{"formula": "pyrophanite (MnTiO3)", "sg": "R-3", "xc": "r2SCAN+U", "specific heat capacity at 300 K [kJ/(kg K)]": 0.647}
{"formula": "tetragonal Ge₃Si(101)", "sg": "P4̄m2", "case": "GeSi-terminated, with 2 Ge beneath and, on the other side, terminated by 2 Ge, with GeSi beneath", "xc": "r2SCAN", "mean surface excess energy per unit area [J m-2]": 1.29, "mean direction-averaged surface stress (tensile positive) [N/m]": 0.6}
{"formula": "tetragonal Al₅Pd₄Ir", "sg": "P4/mmm", "xc": "r2SCAN", "ħω_p [eV]": 6.16, "root mean square (RMS) electron velocity on the Fermi surface [×10⁵ m/s]": 8.68, "ρ_0λ product [×10⁻¹⁶ Ω m²]": 11.6, "lowest plasma frequency ω_p [eV]": 5.97, "maximum Drude plasma frequency [eV]": 6.25, "ρλ product along the best axis [×10⁻¹⁶ Ω m²]": 10.9}
{"formula": "chalcopyrite silver aluminum sulfide", "case": "0.5 GPa", "xc": "PBEsol", "lowest optical phonon frequency at Γ (imaginary shown as negative) [cm⁻¹]": 33.34, "mean electronic dielectric constant ε_∞": 6.155, "direction-averaged n(0)": 2.481, "optical birefringence (extraordinary minus ordinary)": -0.071, "measured": "AgAlS2 (chalcopyrite, I-42d) at ambient pressure: refractive index 2.3"}